First-principles data

compound	space group	functional	remark	magnetic moment per formula unit [μB]
triclinic Au3 P4 Sc2	P1, no. 1	r2SCAN+rVV10	-	0.00
tetragonal Ba2 Br1 In1 O3	P4/nmm, no. 129	r²SCAN	-	0.00
Ru6CoAu	Pm-3	r²SCAN	doubtful; another spin order may be lower	2.26
orthorhombic Cl6 K1 Mn1 Mo1	Pmc2<sub>1</sub>, no. 26	r2SCAN+U+rVV10	-	0.00
triclinic Cs1 In1 Sn2 Te6	P1, no. 1	HSEsol	-	0.00
LiBaAuSnAs	P4/nmm	GGA-PBE	-	0.00
TaNF	Pmmn	r2SCAN+rVV10	-	0.00
cubic Ca6 O8 Sn1	Fm-3m, no. 225	r2SCAN+rVV10	-	0.00